DFT results

crystal & space group & method & remark & B/G ratio & longitudinal speed of sound [km/s] & shear sound velocity [km/s] & Debye velocity [km/s] & Debye temperature [K] & minimum lattice thermal conductivity [W/mK] \\
\hline
CaIn(BO$_3$)$_2$ & R$\bar{3}$, #148 & r2SCAN meta-GGA & metallic, and in good metals electrons carry most of the heat & 2.39 & 6.66 & 3.45 & 3.86 & 509 & 1.5 \\
KGdTe$_2$ & R$\bar{3}$m, #166 & r2SCAN+rVV10 & - & 1.59 & 3.30 & 1.93 & 2.14 & 194 & 0.37 \\
BaInP & Pnma & r2SCAN+rVV10 & - & 1.58 & 3.97 & 2.32 & 2.58 & 247 & 0.50 \\
Zn3TeO6 & R3 & r2SCAN meta-GGA & - & 3.22 & 6.08 & 2.85 & 3.21 & 433 & 1.3 \\
Ba$_2$Zn$_2$Bi$_3$ & Cmcm, #63 & r2SCAN+rVV10 & metallic, and in good metals electrons carry most of the heat & 2.25 & 2.74 & 1.45 & 1.62 & 153 & 0.32 \\
Eu$_3$Rh$_8$B$_6$ & Fmmm, #69 & r2SCAN meta-GGA & metallic, and in good metals electrons carry most of the heat & 1.90 & 5.72 & 3.18 & 3.54 & 440 & 1.2 \\
TaPd$_2$Te$_3$ & P2$_1$/m, #11 & r2SCAN+rVV10 & metallic, and in good metals electrons carry most of the heat & 1.81 & 2.72 & 1.53 & 1.70 & 175 & 0.38 \\
SrPd$_4$Au$_2$ & I4/mmm, #139 & r2SCAN meta-GGA & metallic, and in good metals electrons carry most of the heat & 3.26 & 3.85 & 1.80 & 2.02 & 229 & 0.60 \\
FeCo$_2$Sn$_3$ & Pmma, #51 & r2SCAN meta-GGA & metallic, and in good metals electrons carry most of the heat & 1.93 & 4.53 & 2.51 & 2.79 & 320 & 0.79 \\
U$_3$O$_8$ & Ama2, #40 & r2SCAN+U & - & 3.03 & 5.18 & 2.48 & 2.79 & 335 & 0.92 \\
W2AlGe3 & P4mm & r2SCAN meta-GGA & metallic, and in good metals electrons carry most of the heat & 1.34 & 5.79 & 3.54 & 3.91 & 472 & 1.2 \\
RhIrTe$_4$ & P2/m, #10 & r2SCAN+rVV10 & metallic, and in good metals electrons carry most of the heat & 2.39 & 3.21 & 1.67 & 1.86 & 192 & 0.44 \\
Ba$_4$As$_2$O & Cmce, #64 & r2SCAN+rVV10 & - & 1.99 & 3.70 & 2.03 & 2.26 & 211 & 0.42 \\
CrPd$_5$As & P4/mmm, #123 & r2SCAN meta-GGA & metallic, and in good metals electrons carry most of the heat & 2.73 & 4.87 & 2.42 & 2.71 & 323 & 0.87 \\
Mg$_{12}$RhZn$_6$ & R$\bar{3}$, #148 & r2SCAN meta-GGA & metallic, and in good metals electrons carry most of the heat & 2.53 & 4.72 & 2.40 & 2.69 & 302 & 0.75 \\
ScMgAu$_2$Si$_2$ & P$\bar{6}$m2, #187 & r2SCAN meta-GGA & metallic, and in good metals electrons carry most of the heat & 1.88 & 4.82 & 2.69 & 2.99 & 343 & 0.84 \\
AlCrO$_3$ & R$\bar{3}$, #148 & r2SCAN+U & - & 1.73 & 9.67 & 5.52 & 6.13 & 874 & 2.6 \\
SrLaCuGe$_3$ & Fmmm, #69 & r2SCAN meta-GGA & metallic, and in good metals electrons carry most of the heat & 1.41 & 4.73 & 2.85 & 3.15 & 329 & 0.72 \\
VW$_2$ & Fmmm, #69 & r2SCAN meta-GGA & metallic, and in good metals electrons carry most of the heat & 2.53 & 5.23 & 2.66 & 2.98 & 360 & 0.96 \\
ErAu$_3$Al$_7$ & R$\bar{3}$c, #167 & r2SCAN meta-GGA & metallic, and in good metals electrons carry most of the heat & 1.67 & 5.07 & 2.92 & 3.25 & 371 & 0.89 \\
Ba4CaMg & P4/mmm & r2SCAN meta-GGA & metallic, and in good metals electrons carry most of the heat & 1.63 & 2.53 & 1.47 & 1.63 & 128 & 0.21 \\
KMgBO$_3$ & P2$_1$3, #198 & r2SCAN meta-GGA & - & 2.38 & 6.14 & 3.19 & 3.57 & 449 & 1.2 \\
Ag$_7$SbSe$_6$ & R3, #146 & r2SCAN meta-GGA & metallic, and in good metals electrons carry most of the heat & 7.48 & 3.00 & 1.01 & 1.15 & 121 & 0.35 \\
Ag$_3$Zn$_2$Ga$_6$ & R$\bar{3}$m, #166 & r2SCAN meta-GGA & metallic, and in good metals electrons carry most of the heat & 4.87 & 3.54 & 1.42 & 1.61 & 187 & 0.54 \\